{"compound": "Sr-celsian (Al₂O₈Si₂Sr)", "space_group": "C2/c, No. 15", "method": "r2SCAN+rVV10", "density [g/cm³]": 3.10, "energy above competing phases [meV/atom]": 10, "cohesive energy [eV/atom]": 6.51, "experimental value": "density 3.08 g/cm³ (monocelsian)"}
{"compound": "CaC6", "space_group": "R-3m", "method": "r2SCAN + SOC", "remark": "The undoped crystal's own electrons and holes change the coefficient by 10 μV/K or more up to 10²¹ per cm³ at 300 K, up to 10²¹ at 600 K and up to 10²¹ at 900 K, and the second set's often at heavier doping and lower temperature too. Those values, of which some even have their sign reversed, hang on the overlap, and on giving electrons and holes the same relaxation time. r2SCAN can close a real gap. HSE06 gives these bands no gap", "undoped Seebeck coefficient (a, 300 K) [μV/K]": -2, "undoped Seebeck coefficient (a, 600 K) [μV/K]": -4, "undoped Seebeck coefficient (a, 900 K) [μV/K]": -6, "undoped Seebeck coefficient (c, 300 K) [μV/K]": 2, "undoped Seebeck coefficient (c, 600 K) [μV/K]": 2, "undoped Seebeck coefficient (c, 900 K) [μV/K]": 1}
{"compound": "Hf₂ZrSnSe₈ (hafnium zirconium tin selenide)", "space_group": "P3m1, No. 156", "method": "LDA", "computed band gap [eV]": 0.26}
{"compound": "Cs₃Ac₂NpTe₆ (cesium actinium neptunium telluride)", "space_group": "C2/m, No. 12", "method": "r2SCAN+rVV10", "hole mass (at 6° from a) [m_e]": 1.1, "hole mass (along b) [m_e]": 2.0, "hole mass (at 6° from the normal to the ab plane) [m_e]": 5.7}
{"compound": "AgMnO₈P₂", "space_group": "P1̄, No. 2", "method": "r2SCAN+U", "net magnetic moment [μB/atom]": 0.17}
{"compound": "Y-Ta-Rh compound YTaRh₂", "space_group": "P4/mmm, No. 123", "method": "r2SCAN", "interband ε2 (3 eV)": 13, "interband ε2 (5 eV)": 13}
{"compound": "La-In-Bi compound La₈InBi₅", "space_group": "I4̄, No. 82", "method": "r2SCAN+rVV10", "states at the Fermi level per eV per atom of its element (La 5d)": 1.07, "states at the Fermi level per eV per atom of its element (La 4f)": 0.10, "states at the Fermi level per eV per atom of its element (In 5s)": 0.009, "states at the Fermi level per eV per atom of its element (In 5p)": 0.30, "states at the Fermi level per eV per atom of its element (Bi 6s)": 0.009, "states at the Fermi level per eV per atom of its element (Bi 6p)": 0.13}
{"compound": "CuFe2Cl8", "space_group": "C2/m", "method": "r2SCAN+U+rVV10", "energy above hull [meV/atom]": 88, "density [g/cm³]": 2.81}
{"compound": "TaCuSi₂ (tantalum copper silicide)", "space_group": "P4/nmm, No. 129", "method": "r2SCAN", "quadrupole coupling size (Cu) [MHz]": 11.0, "highest NQR line (Cu) [MHz]": 5.52}
{"compound": "Sr2PtCu3Sn4", "space_group": "P-4m2", "method": "r2SCAN", "plasma frequency [eV]": 5.17, "rms Fermi velocity [×10⁵ m/s]": 7.52, "resistivity times mean free path [×10⁻¹⁶ Ω m²]": 14.5, "lowest plasma frequency [eV]": 3.09, "highest plasma frequency [eV]": 5.94, "resistivity times mean free path along best axis [×10⁻¹⁶ Ω m²]": 11.2}
{"compound": "V-Co compound V₃Co₇", "space_group": "C2/m, No. 12", "method": "r2SCAN", "net magnetic moment [μB/atom]": 0.33}
{"compound": "CaMoN₂ (calcium molybdenum nitride)", "space_group": "P6₃/mmc, No. 194", "method": "r2SCAN", "remark": "without LO-TO splitting", "highest zone-center phonon frequency [cm-1]": 776}
{"compound": "Ba₆O₃Se₅Zr", "space_group": "Fmm2, No. 42", "method": "MACE-MPA-0 (machine-learned potential)", "volume [Å³/atom]": 31.0}
{"compound": "Ti2RhPt9", "space_group": "P4/mmm", "method": "r2SCAN", "remark": "metallic, and in good metals electrons carry most of the heat", "bulk over shear modulus": 2.49, "longitudinal sound speed [km/s]": 4.65, "transverse sound speed [km/s]": 2.38, "mean sound speed [km/s]": 2.67, "Debye temperature [K]": 322, "minimum lattice thermal conductivity [W/(m K)]": 0.86}
{"compound": "ω-Ti", "method": "HSEsol", "lowest optical phonon at the zone centre (negative if imaginary) [cm⁻¹]": 135.6}
{"compound": "AuIrSe2", "space_group": "R-3m", "system": "electrons", "method": "r2SCAN + SOC", "remark": "The undoped crystal's own electrons and holes change the coefficient by 10 μV/K or more up to 10¹⁹ per cm³ at 900 K, and the second set's often at heavier doping and lower temperature too. Those values hang on the gap, and on giving electrons and holes the same relaxation time. r2SCAN usually makes a gap too narrow. HSE06 gives these bands a gap of 1.40 eV", "Seebeck coefficient at 600 K (doping 1e+18 per cm³) [μV/K]": -603, "Seebeck coefficient at 600 K (doping 1e+19 per cm³) [μV/K]": -411, "Seebeck coefficient at 600 K (doping 1e+20 per cm³) [μV/K]": -221, "Seebeck coefficient at 600 K (doping 1e+21 per cm³) [μV/K]": -78}
{"compound": "NbRhAs (niobium rhodium arsenide)", "space_group": "Pnma, No. 62", "method": "r2SCAN", "resistivity times mean free path along worst axis [×10⁻¹⁶ Ω m²]": 20.2}
{"compound": "Nb-W-Ru-Co compound Nb₂WRu₄Co", "space_group": "C2/m, No. 12", "method": "vdW-DF3-opt1", "volume [Å³/atom]": 14.3}
{"compound": "YBeF5", "space_group": "C2/c", "method": "r2SCAN", "mean Bader basin volume (Y) [Å³]": 12.6, "mean Bader basin volume (Be) [Å³]": 1.3, "mean Bader basin volume (F) [Å³]": 18.1}
{"compound": "AlS", "space_group": "P63/mmc", "method": "HSE06", "computed band gap [eV]": 2.14}
{"compound": "Ga₂MoO₆ (gallium molybdenum oxide)", "space_group": "P4₂/mnm, No. 136", "system": "p-type carriers", "method": "HSE06 + SOC", "Seebeck coefficient at 600 K (doping 1e+18 per cm³) [μV/K]": 652, "Seebeck coefficient at 600 K (doping 1e+19 per cm³) [μV/K]": 454, "Seebeck coefficient at 600 K (doping 1e+20 per cm³) [μV/K]": 260, "Seebeck coefficient at 600 K (doping 1e+21 per cm³) [μV/K]": 99}
{"compound": "TiNbO₄ (titanium niobium oxide)", "space_group": "P2₁, No. 4", "method": "r2SCAN+U", "net magnetic moment [μB/atom]": 0.17}
{"compound": "MgAl4O7", "space_group": "C2/c", "method": "r2SCAN", "bulk over shear modulus": 2.37, "longitudinal sound speed [km/s]": 8.56, "transverse sound speed [km/s]": 4.45, "mean sound speed [km/s]": 4.98, "Debye temperature [K]": 661, "minimum lattice thermal conductivity [W/(m K)]": 1.9}
{"compound": "Mn5O8", "space_group": "R-3m", "method": "HSE06", "computed least direct gap [eV]": 1.92}